First-principles data

| Formula | Symmetry | Case | Theory | Remark | Result | expt. |
|---|---|---|---|---|---|---|
| Zn₂SnSiAs₄ | I-4 | substitutional Li on the Zn site (Li_Zn), site 2c at 0 0.5 0.25, in the growth that favours it most | r2SCAN with HSE06 band edges | - | defect formation energy ΔHD,q (q = 0, EF = EV) 0.77 eV; defect formation energy ΔHD,q (q = -1, EF = EV) 0.79 eV | - |
| P-62m Pd2Si(10-10) on Fm-3m Li2S(110) | - | - | r2SCAN+rVV10 | - | shortest distance across the interface 2.36 angstrom; interface dipole Δ 1.21 eV | - |
| MgIn₄SnSe₈ | R3m | at 300 K | r2SCAN+rVV10 | - | cubic anharmonic force as a percentage of the harmonic force at classical thermal displacements 23; four-phonon percentage of the total scattering rate of heat-carrying phonons 11; coherence contribution to lattice thermal conductivity in percent 15 | - |
| Y₂Ir₄Ga₃Ge | P-4m2 | - | DFT-r2SCAN | - | C_abs/V of a small sphere in water (400–700 nm) 16 μm²/μm³; C_abs/V of a small sphere in water (700–1350 nm) 5.6 μm²/μm³ | - |
| diamond (carbon) | - | (100)-oriented surface, outermost layer C, subsurface C, from the bulk band edges | DFT-HSE06 | - | E_vac − E_VBM 6.50 eV | surface ionisation energy = 5.33 eV (diamond, single crystal, (100) face, 2x1 reconstruction) |
| monoclinic potassium hexafluoroyttrate | - | - | DFT-PBEsol | - | calculated E_gap 6.62 eV | - |
| Ti2Fe2RhIrAl2 | P-4m2 | (101) surface, ending in 2 Ti over RhIr, from the bulk band edges | DFT-HSE06 | - | CBM depth below vacuum 2.04 eV | - |
| Pd₂VTe₆ | C2/m | - | r2SCAN+rVV10 | - | calculated band gap in the presence of spin-orbit coupling 0.00 eV | - |
| BaRhAs | P2₁3 | - | r2SCAN+rVV10 | - | Ba-5d N(EF) per eV per Ba atom 0.17; Rh-4d N(EF) per eV per Rh atom 0.31; As-4s N(EF) per eV per As atom 0.011; As-4p N(EF) per eV per As atom 0.23 | - |
| SmRh (110)/trigonal GeO₂ (10-11) | - | - | r2SCAN+rVV10 | - | shortest distance across the interface 2.24 angstrom | - |
| Th₂AlH₄ | I4/mcm | - | DFT-r2SCAN | - | imaginary part of the interband dielectric function at 3 eV 7.7; imaginary part of the interband dielectric function at 5 eV 10 | - |
| MnNi₃Ge₂ | P6₃/mmc | - | DFT-r2SCAN | - | imaginary part of the interband dielectric function at 3 eV 13; imaginary part of the interband dielectric function at 5 eV 10 | - |
| ZrTiC | Imma | - | DFT-PBEsol | - | incompressibility 140 GPa | - |
| BaMg₂FeH₈ | P-3m1 | - | r2SCAN shifted to the HSE06 gap | - | direct absorption onset at α = 1 μm⁻¹ 3.98 eV; calculated absorption threshold measured from the band-gap energy 0.47 eV; direct absorption onset at α = 10 μm⁻¹ 5.53 eV; direct-transition absorption coefficient α(589 nm) 0.00 per μm; theoretical maximum power conversion efficiency of a 0.5 μm thick solar cell from direct absorption 0.2 % | - |
| MnPt₂Ni₉ | P-3m1 | - | DFT-r2SCAN | - | calculated E_gap 0.00 eV | - |
| Ca₂AlO₄ | I4/mmm | substitutional Si on the Al site (Si_Al), 1 in 5 | DFT-r2SCAN | - | density of electronic states g(E) within roughly 0.4 eV on either side of the Fermi level 0.655 states/eV per atom | - |
| Mn₅CuGa₄ | P4/mmm | - | GAM | - | magnetization M 1.58 μ_B/atom | - |
| W₂V₂S₅Te₃ | P3m1 | neutral Cu at an interstitial site (Cuᵢ), 36-atom cell, from the pure elements | rVV10 | - | energy of formation -0.28 eV | - |
| CdP2 | I4122 | - | PBEsol on HSE06 bands + spin-orbit coupling | - | isotropically averaged electron mobility μe at room temperature 206.4 cm2/V·s; μn (⊥ c, T = 300 K) 105.4 cm2/V·s; electron mobility (∥ c, 300 K) 408.3 cm2/V·s; hole mobility μh at room temperature (averaged over directions) 120.6 cm2/V·s; basal-plane hole mobility at room temperature 97.17 cm2/V·s; hole mobility μh along [001] at room temperature 167.5 cm2/V·s | - |
| Cu (001)/Zr-terminated SrZrO₃ (010) (orthorhombic perovskite structure) stack | - | - | r2SCAN+rVV10 | - | interfacial distance 1.90 angstrom | - |
| LiCoCl₃ | Cmc2₁ | spins ferromagnetic | PBE0 | - | calculated E_gap 4.35 eV | - |
| amorphous Al44Nb29Hf27 oxide | - | - | r2SCAN+rVV10 | a learned potential made the glass | density ρ 5.54 g/cc | - |
| RbPuSnI₆ | P312 | - | r2SCAN+U | - | site-resolved magnetic moment (Pu) 4.93 Bohr magnetons | - |
| Ba4SSe3 | R-3m | - | r2SCAN+D4 | - | me* 0.42 m₀ | - |
| GaSbO4 | Cmmm | electrons | HSE06 + spin-orbit coupling | - | peak τ-scaled power factor σS²/τ at room temperature 2.1 ×10¹⁰ W/(m K² s); peak τ-scaled power factor σS²/τ at 600 K 5.9 ×10¹⁰ W/(m K² s); peak τ-scaled power factor σS²/τ at 900 K 11 ×10¹⁰ W/(m K² s) | - |
| Ba₃As₂O₈ (0001)/TlInSe₂ (110) heterojunction | - | - | r2SCAN+rVV10 with HSE06 band edges | - | hole barrier from Ba₃As₂O₈ into TlInSe₂ -2.60 eV | - |
| GaP (111)B/Bi₂Te₃ (0001) | - | - | r2SCAN+rVV10 | - | interfacial work of separation 0.407 J/m²; shortest distance across the interface 2.66 angstrom | - |
| SrP₃ | C2/m | - | HSE06 + spin-orbit coupling | - | thermoelectric power of the undoped crystal along its second-best conducting axis at 600 K -419 uV/K; thermoelectric power of the undoped crystal along its second-best conducting axis at 900 K -445 uV/K; Seebeck coefficient S of the undoped material at 600 K along the principal axis of lowest conductivity -874 uV/K; Seebeck coefficient S of the undoped material at 900 K along the principal axis of lowest conductivity -546 uV/K | - |
| Sc₅Pt₄Ge₆ | Immm | - | DFT-r2SCAN | - | density of states at the Fermi level with spin-orbit coupling 0.26 per eV per atom | - |
| TlCaCrCl₆ | P-31c | - | r2SCAN+U+rVV10 | - | chromium electric field gradient (Vzz) -0.121 ×10²¹ V/m²; asymmetry parameter η of the Cr EFG tensor 0.01; magnitude of the Cr quadrupole coupling constant 0.440 MHz; highest NQR transition frequency for Cr 0.220 MHz; chlorine electric field gradient (Vzz) 11.3 ×10²¹ V/m²; asymmetry parameter η of the Cl EFG tensor 0.44 | - |
| Mg₂Zn₂SeTe₃ | P-4m2 | - | DFT-r2SCAN | without LO-TO splitting | highest optical phonon frequency at Γ 311 cm^-1 | - |
| Nb₃MoN₄ | P-6m2 | spin-orbit: if heavy | phonons alone in r2SCAN, at 300 K | - | phonon-limited electrical resistivity at room temperature 24.18 μΩ cm; conduction-electron mean free path at room temperature calculated with r2SCAN plus any correction for spin-orbit interaction 7.6 nm | - |